Compound & Symmetry & Case & Functional & Remark & Result \\
\hline
CuNi$_{2}$GeO$_{6}$ & R3 & - & DFT-HSE06 & - & largest magnitude of the magnetisation integrated over one Ni-centred atomic sphere 1.60 Bohr magnetons; largest magnitude of the magnetisation integrated over one Cu-centred atomic sphere 1.03 Bohr magnetons; largest magnitude of the magnetisation integrated over one O-centred atomic sphere 0.19 Bohr magnetons \\
SrS$_{4}$O$_{13}$ & C2/c & - & DFT-r2SCAN & - & number of electrons in occupied 3p states per S atom 1.3; occupied S 3p band center relative to the valence band maximum -6.17 eV; number of electrons in occupied 2p states per O atom 4.7; occupied O 2p band center relative to the valence band maximum -3.01 eV \\
BaMgAl3 & I-4m2 & - & DFT-r2SCAN & - & Fermi-level density of states 0.35 per eV per atom \\
Ba$_{3}$Sr(C$_{2}$O$_{4}$)$_{4}$ & P1 & - & DFT-HSE06 & - & bandgap calculated with spin–orbit coupling (SOC) 5.02 eV \\
CoMnS4 & P21/c & - & DFT-HSE06 & - & calculated E$_{gap}$ 1.13 eV \\
La$_{2}$YRh$_{4}$Sb$_{3}$ & P-4m2 & neutral native rhodium interstitial (Rh$_\text{i}$), supercell size: 30 atoms & r²SCAN+D3(BJ) & - & density of states within about 0.4 eV of the Fermi energy 0.635 states/eV per atom \\
cotunnite-type plumbous bromide & Pnma & - & r²SCAN+rVV10 & - & nearest-neighbour Pb–Br distance 2.97 Å \\
LuAl3C3 & P63/mmc & neutral Lu vacancy, 56-atom cell, from the pure elements & PBEsol+D3(BJ) & doubtful: it includes the strain energy of another functional's geometry & E$_{f}$ 7.15 eV \\